With r²SCAN, we obtain for a neutral Ga vacancy in Ga₃Ba₃N₅ (#15) a change in total cell magnetization due to one vacancy of 1 Bohr magnetons. Calculations on a neutral O vacancy in OsCdK₂O₆ (#225) with r²SCAN yield a change in total cell magnetization due to one vacancy of 1.99 Bohr magnetons. Calculations on a neutral Dy vacancy in RuDySi₂ (#63) with r²SCAN (remark: 4f moments left out) yield a change in total cell magnetization due to one vacancy of 0.00 Bohr magnetons. With r²SCAN, we obtain for a neutral Ga vacancy in MAX-phase GaTi₂C a change in total cell magnetization due to one vacancy of 0.00 Bohr magnetons.